| formula | symmetry | functional | result | expt. |
|---|---|---|---|---|
| Tc2FeSi | Fm-3m | PBE | density 8.92 g/cm³; energy above competing phases -5 meV/atom; cohesive energy 6.10 eV/atom; states at Fermi level 0.63 per eV per atom | - |
| ThNb2O6 | C2/m | r2SCAN | density 6.70 g/cm³; energy above competing phases 89 meV/atom; cohesive energy 7.15 eV/atom | - |
| NbMoO5(OH) | P21 | r2SCAN | density 4.28 g/cm³; energy above competing phases 17 meV/atom; cohesive energy 5.70 eV/atom | - |
| ZnSeO3 | Pnma | r2SCAN | density 5.57 g/cm³; energy above competing phases 44 meV/atom; cohesive energy 3.65 eV/atom | ZnSeO3 (β): density 4.71 g/cm³ |
| CrV2O5 | C2/c | r2SCAN | density 4.83 g/cm³; cohesive energy 5.97 eV/atom; states at Fermi level 0.37 per eV per atom | - |
| RbKO | P-62m | r2SCAN | density 3.67 g/cm³; cohesive energy 2.57 eV/atom | - |
| NaCo3Se6 | Cm | r2SCAN | density 5.08 g/cm³; energy above competing phases 31 meV/atom; cohesive energy 3.49 eV/atom; states at Fermi level 0.48 per eV per atom | - |
| LiLu2Cl6 | C2/m | r2SCAN | density 4.33 g/cm³; energy above competing phases 83 meV/atom; cohesive energy 4.28 eV/atom | - |
| Y7ScO12 | R-3 | r2SCAN | density 4.92 g/cm³; energy above competing phases 3 meV/atom; cohesive energy 7.22 eV/atom | - |
| LiBiS2 | I41/amd | r2SCAN | density 5.38 g/cm³; energy above competing phases 12 meV/atom; cohesive energy 3.28 eV/atom | - |
| RbCu2Si | R-3m | PBEsol | density 4.46 g/cm³; states at Fermi level 0.42 per eV per atom | - |
| ThBr2Cl2 | C2/m | r²SCAN+D4 | density 4.52 g/cm³; energy above competing phases 34 meV/atom | - |
| Ni3Sb2Se2 | P-3m1 | r2SCAN | density 7.50 g/cm³; energy above competing phases 30 meV/atom; cohesive energy 3.72 eV/atom; states at Fermi level 0.29 per eV per atom | - |
| sodium beryllium borate fluoride | C2 | r2SCAN | density 2.51 g/cm³; cohesive energy 5.77 eV/atom | - |
| ordered CaSe0.25S0.75 | Cmmm | r2SCAN | density 2.92 g/cm³; energy above competing phases 8 meV/atom; cohesive energy 4.88 eV/atom | - |
| NiZrF6 | R-3 | r²SCAN+U | density 3.82 g/cm³ | - |
| Sr2BiH | P4/mmm | r2SCAN | density 5.08 g/cm³; energy above competing phases 98 meV/atom; cohesive energy 2.94 eV/atom | - |
| Fe3F8 | Cmmm | r²SCAN+U | density 3.73 g/cm³; energy above competing phases 75 meV/atom | - |
| BaPdPb3 | I4mm | r2SCAN | density 9.56 g/cm³; cohesive energy 3.48 eV/atom; states at Fermi level 0.35 per eV per atom | - |
| V3O5(OH) | Pmn21 | r2SCAN | density 4.54 g/cm³; energy above competing phases 20 meV/atom; cohesive energy 5.75 eV/atom; states at Fermi level 0.15 per eV per atom | - |
| U3Ni20B6 | Fm-3m | r2SCAN | density 10.55 g/cm³; cohesive energy 5.36 eV/atom; states at Fermi level 0.70 per eV per atom | - |
| YAsSe | P4/nmm | r²SCAN+rVV10 | density 6.11 g/cm³; energy above competing phases 21 meV/atom; cohesive energy 5.04 eV/atom; states at Fermi level 0.12 per eV per atom | - |
| Ca2BiO2(AsO4) | Cmc21 | r2SCAN | density 5.20 g/cm³; energy above competing phases -43 meV/atom; cohesive energy 4.94 eV/atom | - |
| EuSnCl4 | P4/mmm | r²SCAN+rVV10 | density 4.22 g/cm³; cohesive energy 3.84 eV/atom; states at Fermi level 0.20 per eV per atom | - |